Simulation summary

[r2SCAN] ScTa₂Al₄ (I4/mmm, no. 139): interband ε2 at 0.5 eV = 27, interband ε2 at 0.75 eV = 30, interband ε2 at 1 eV = 37, interband ε2 at 1.25 eV = 28, interband ε2 at 1.5 eV = 24, interband ε2 at 2 eV = 19
[r²SCAN+rVV10] Ti₅Al₂C₃(0001) grown on Bi₂S₃(100): smallest cross-interface atomic separation = 2.36 Å, interface dipole = 0.559 eV